DFT results

Crystal & Space group & Method & Result \\
\hline
hexagonal IrMg$_3$ & #194 & DFT-LDA & unit-cell volume (8 atoms) 132.7 Å³ \\
orthorhombic SnSi$_4$Ge$_3$C$_2$ & #44 & DFT (PBEsol) & conventional cell volume 342.7 Å³; number of formula units Z 2 \\
ErNiO3 & Pnma & PBE+U & volume of the conventional unit cell 215.4 Å³; number of formula units Z 4 \\
rhombohedral Ir$_3$Ca$_2$Si & #166 & HSE06 hybrid DFT & volume of the conventional unit cell (hexagonal axes, 18 atoms) 307.9 Å³ \\
trigonal Ge$_2$In$_2$Te$_5$ & #164 & rVV10 & cell volume V 277.2 Å³; number of formula units Z 1; volume per atom 30.80 Å³ \\
tetragonal SnZr$_2$Mg & #139 & r2SCAN meta-GGA & conventional cell volume 173.4 Å³; number of atoms in the cell 8 \\
monoclinic ZrCs$_2$Cl$_4$Br$_2$ & #12 & r2SCAN meta-GGA & unit cell volume 598.3 Å³; number of formula units Z 2 \\
alpha-PbO & P4/nmm & vdW-DF-C09 & unit-cell volume 79.87 Å³; number of formula units Z 2 \\
rhombohedral GaAuPd$_2$Sc$_4$ & #166 & r2SCAN meta-GGA & volume of the conventional unit cell (hexagonal axes, 24 atoms) 445.0 Å³ \\
Ba2TlSbO6 & R-3 & HSE06 hybrid DFT & cell volume (hexagonal axes, Z = 3) 443.2 Å³ \\
tetragonal Cu$_4$PtPdCo$_2$ & #99 & DFT (PBE) & unit cell volume (8 atoms) 101.7 Å³ \\
monoclinic Sn$_2$Pt$_2$Ba & #12 & r2SCAN meta-GGA & volume of the unit cell 255.9 Å³; number of formula units Z 2 \\
simple cubic elemental antimony & - & r2SCAN+D3(BJ) & conventional cell volume (1 atom) 28.75 Å³; volume per atom 28.75 Å³ \\
monoclinic InTlS & #12 & DFT (PBEsol) & volume of the unit cell 321.1 Å³; number of formula units Z 4 \\
orthorhombic PtCuWV & #47 & HSE12s & conventional cell volume 55.13 Å³; number of atoms in the cell 4; volume per atom 13.78 Å³ \\
Mg2V4O9 & C2/c & r2SCAN+U & volume of the unit cell 604.2 Å³; number of formula units Z 4 \\